In₄PAs₃ [#38]; PET-MAD-S 1.6 (machine-learned potential); unit-cell volume: 443.5 Å³; number of formula units Z: 2